Cs2NpO2F4 (C2/m, No. 12); r²SCAN+U; Np-site μ_spin magnitude (incl. SOC): 0.75 μ_B; net spin magnetisation including spin-orbit coupling: 0.93 μB per formula unit
(0001)-oriented Ta2ZnC surface (P-3m1, No. 164); PBEsol; surface energy γ: 1.26 J m-2
Ag8Au2Sn (C2/m, No. 12); r2SCAN; modulus of elasticity in shear: 25.0 GPa; Young's modulus of elasticity: 69.5 GPa; Poisson's ratio σ: 0.39; density: 11.6 g/cm^3; inverse volume compressibility: 104 GPa; universal anisotropy index (5G_V/G_R + K_V/K_R − 6): 1.5
YOI on SnS; HSE06 with r²SCAN's spin-orbit shift; computed band gap E_g of the bottom layer: 2.13 eV; computed band gap E_g of the top layer: 4.44 eV
AcZn2VN4 (I-42m, No. 121); r2SCAN; lowest zone-center optical phonon frequency (negative if imaginary): 136.3 cm^-1; ε_∞ (isotropic average): 8.105; mean long-wavelength refractive index: 2.847
LiCu2SbS4 (I-42m, No. 121); r²SCAN+rVV10; modulus of elasticity in shear: 23 GPa; Young's modulus of elasticity: 62 GPa
Sc3Hf2ZrN6 (C2/m, No. 12); r2SCAN; real relative permittivity (n² − k²) at 633 nm: -5.2; imaginary part of the dielectric function at 633 nm: 0.96
beta-TiCu3, calculated at 300 K; r2SCAN; cubic anharmonic force as a percentage of the harmonic force at classical thermal displacements: 17; 4ph percentage of the scattering rate of heat-carrying modes: 10; wave-like tunneling share of κ_L in percent: 4
CoPtCu (P4/nmm, No. 129); r²SCAN with spin–orbit coupling; net spin magnetization: 0.68 T
Hf3Ni3Sb4 (I-43d, No. 220); HSE06; computed minimum vertical gap between the valence and conduction bands: 0.99 eV; computed energy gap including spin-orbit interaction: 0.71 eV; computed direct gap E_g,dir with spin-orbit coupling included: 0.93 eV
Eu2ZnSi2O7 (P-421m, No. 113); r2SCAN; electron occupation of the 3p subshell per silicon atom: 0.8; occupied Si 3p band center relative to the Fermi level: -8.38 eV; electron occupation of the 2p subshell per oxygen atom: 4.9; occupied O 2p band center relative to the Fermi level: -6.89 eV
MnPd2Ag (P4/mmm, No. 123); r2SCAN; Drude plasma energy ħΩ_p: 6.02 eV; RMS Fermi velocity: 8.94 ×10⁵ m/s; interconnect figure of merit ρλ: 13.0 ×10⁻¹⁶ Ω m²; lowest plasma frequency ω_p: 5.99 eV; maximum Drude plasma frequency: 6.08 eV; figure of merit ρλ along the optimal transport axis: 12.9 ×10⁻¹⁶ Ω m²
Mn3Sn2 (R-3m); r2SCAN; principal EFG component V_zz at the Mn site: -3.37 ×10²¹ V/m²; η of the EFG at Mn: 0.69; Mn quadrupolar coupling magnitude: 26.9 MHz; Mn NQR frequency ν_NQR (highest line): 7.49 MHz
Ni3Te2 (Ibam, No. 72); r2SCAN; reflectance (λ = 450 nm): 48 %; reflectance (λ = 550 nm): 55 %; reflectance (λ = 633 nm): 59 %; reflectance (λ = 650 nm): 60 %
MgAgBi (R3m, No. 160); r²SCAN+rVV10; volume: 24.3 Å3/atom
Li5TlO4 (P42/nmc, No. 137); r2SCAN; convex hull distance ΔE_hull: 0.0 meV atom⁻¹; cohesive energy per atom: 3.85 eV atom⁻¹; density: 4.91 g/cm^3; ΔE_f with SOC: -1.716 eV atom⁻¹